SrCaSn2O6 in Pmn21, No. 31 was studied in hybrid DFT (HSE06), where its electronic part of the relative permittivity (εel) equals 3.79, its refractive index n equals 1.95, its refractive index anisotropy (Δn) equals 0.006, its sub-bandgap reflectance equals 0.103 and its electronic polarisability equals 14.8 Å³ per formula unit. In3AlSb4 in I-42m was studied in r2SCAN+rVV10, where its wavenumber shift per unit pressure of the highest-lying mode equals 8.9 cm-1/GPa, its γi of the highest-frequency mode equals 1.42, its minimum mode Grüneisen parameter for frequencies at or above 50 cm-1 equals -0.6 and its bulk modulus of elasticity equals 49 GPa. Ti10Ge6C in P-31m, No. 162 was studied in DFT (r2SCAN), where its formation energy per atom equals -0.83 eV/atom. Within DFT (r2SCAN), La10S19 in P42/n, No. 86 is found to have an E above hull of 0.0 meV per atom, a cohesive energy (E_coh) of 5.51 eV/atom and a density ρ of 4.82 g cm⁻³. Fr2Mg2Te3 in C2/m, No. 12 was studied in r2SCAN+rVV10, where its mean Bader basin volume V_Bader of Fr equals 46.2 Å^3, its mean Bader basin volume V_Bader of Mg equals 7.5 Å^3 and its mean Bader basin volume V_Bader of Te equals 58.9 Å^3. BaAlGeH in P3m1 was studied in DFT (r2SCAN), where its electron effective mass m* equals 0.37 m0. Within DFT (r2SCAN), ordered LaGe1.5Si0.5 in Fmmm, No. 69 is found to have a reflectance at 450 nm of 50 %, a reflectance at 550 nm of 51 %, a reflectance at 633 nm of 52 % and a reflectance at 650 nm of 54 %. Within DFT (r2SCAN), CuSeO4 in Pnma is found to have a bulk/shear modulus ratio of 2.10, a longitudinal sound velocity vL of 4.70 km/s, a shear wave velocity of 2.54 km/s, a mean acoustic wave velocity of 2.83 km/s, a ΘD of 364 K and a minimum lattice thermal conductivity of 1.0 W m-1 K-1. Within r2SCAN+rVV10, IrSbS4 in C2/m, No. 12 (300 K) is found to have a κL ∥ a (within one 100 nm grain) of 4.9 W m-1 K-1, a single-grain lattice thermal conductivity κl (b axis, 100 nm grain) of 21 W m-1 K-1 and a lattice thermal conductivity along the c axis within a single 100 nm grain of 20 W m-1 K-1. spinel MnV2O4 was studied in DFT (r2SCAN) (remark: the magnetic order is undecided), where its net magnetization equals 0.46 T. In experiments on it, the saturation moment per atom is 0.293 μB (spinel). Ca2Ga5Al3 in P-4m2 was studied in DFT (r2SCAN), where its interband part of Im ε(ω) at a photon energy of 0.5 eV equals 34, its interband part of Im ε(ω) at a photon energy of 0.75 eV equals 19, its interband part of Im ε(ω) at a photon energy of 1 eV equals 18, its interband part of Im ε(ω) at a photon energy of 1.25 eV equals 19, its interband part of Im ε(ω) at a photon energy of 1.5 eV equals 24 and its interband part of Im ε(ω) at a photon energy of 2 eV equals 35. Within DFT (r2SCAN), Ti3NSe in Cmcm, No. 63 is found to have a Ti 3d partial density of states at the Fermi level per eV per Ti atom of 1.06, a N 2p partial density of states at the Fermi level per eV per N atom of 0.066 and a Se 4p partial density of states at the Fermi level per eV per Se atom of 0.090. a PtIn2(110) [Fm-3m]/HfS2(0001) [P-3m1] junction was studied in r2SCAN+rVV10 (remark: this method failed a lab check: work of separation), where its W_sep equals 0.54 J m⁻². Within DFT (r2SCAN), Ta2Nb5Al in I4/mmm is found to have a resistivity–mean free path product along the worst axis of 11.8 ×10⁻¹⁶ Ω m². weberite-type Y3TaO7 in C2221, No. 20 was studied in r2SCAN shifted to the HSE06 gap, where its static index of refraction (electronic only) equals 1.98, its electronic part of the relative permittivity (εel) equals 3.93, its n(589 nm) equals 2.02, its long-wavelength birefringence equals 0.048, its optical anisotropy Δn (589 nm) equals 0.053 and its Abbe number Vd equals 41. NdCrOSe2 in C2/m, No. 12 was studied in DFT (r2SCAN), where its centroid of the phonon DOS equals 214 cm⁻¹, its equivalent Debye temperature for the first phonon frequency moment equals 410 K, its max. phononic bandgap width equals 70 cm⁻¹, its vibrational energy at 0 K equals 39.7 meV per atom and its cv at 298 K equals 0.303 kJ/(kg K).